r2SCAN run on cubic intermetallic Rh2NbGa (space group Fm-3m, No. 225) finished: largest atomic moment = 0.40 μB, magnetisation = 0.22 T, size of the spin polarisation at Fermi level = 14 %, lead of parallel spins over the best other order = 7 meV per magnetic atom